DFT results

Task: estimate the r2SCAN result for the (10-2) Fe₂Al₉ surface in No. 14.
Answer: specific surface energy 1.44 J/m2

Task: estimate the PET-OMat-S (machine-learned potential) result for the (110) Mg₅Rh₄In surface in No. 123 (8.8-Å-thick slab).
Answer: specific surface energy 1.24 J/m2

Q: What does r2SCAN give for the (30-31) DyMgIn surface in No. 189?
A: The specific surface energy is 1.21 J/m2.

Task: estimate the r2SCAN result for the (110) K₆Mg₃As₄S₁₆ surface in No. 220.
Answer: specific surface energy 0.39 J/m2

Task: estimate the PBEsol result for the (10-10) Ca₂Pd₃Sb surface in No. 194 (4.8-Å-thick slab).
Answer: specific surface energy 1.11 J/m2

Task: estimate the r2SCAN result for the (310) NaPt₂Zn₄ surface in No. 136.
Answer: specific surface energy 0.91 J/m2

Q: What does r2SCAN give for the (310) La₃Ni₆Al₂ surface in No. 229?
A: The specific surface energy is 1.08 J/m2.

Q: What does r2SCAN give for the (112) facet of Ni₂B (dinickel boride) in No. 140 (spin polarisation off)?
A: The specific surface energy is 2.51 J/m2.